Calculated properties

HSE06 predicts that Si on C's site next to interstitial N in 4H-SiC [P63mc] (remark: Si_C–N_i(+3) can rearrange into a lower defect; Si_C–N_i can rearrange into a lower defect; N_i can rearrange into a lower defect) has an E_bind for Si_C[+] + N_i[2+] -> (Si_C–N_i)[3+] (positive = bound) of 2.98 eV.

r2SCAN+SOC gives Mn2Pd9As [P4/mmm] a magnetocrystalline anisotropy constant of -0.16 MJ/m³, a magneto-crystalline anisotropy energy E_MCA of -0.088 meV per magnetic atom and a spin magnetisation of 0.64 T.

r2SCAN gives a neutral missing Sc atom in Ba2ScFeO6 [Fm-3m] (40-atom simulation cell) (remark: not the ground state) a net magnetic moment of the simulation cell (spin only) of 15 Bohr magnetons and a largest single-site spin moment (m_max) of 2.434 Bohr magnetons.

r2SCAN predicts that LaAu2Ga3 [C2/m] has an ε2 at 3 eV excluding the intraband (Drude) term of 13 and an ε2 at 5 eV excluding the intraband (Drude) term of 6.8.

r2SCAN gives BeZnSe2 [Cm] a V/N of 19.8 A^3/atom.

PBEsol predicts that Cd7ZnSeTe7 [R3m] has a ΔHf of -0.38 eV atom⁻¹.

r2SCAN+SOC predicts that Nb2FeNi3 [P63/mmc] has an orbital contribution to the Fe magnetic moment with spins oriented along the c axis of 0.045 Bohr magnetons and a mL(Ni) with spins along the a direction of 0.024 Bohr magnetons.

r2SCAN+rVV10 predicts that a-IWO (In:W = 80:20) (remark: a learned potential made the glass) has an optical dielectric constant of 4.28 and an ε_static of 16.3.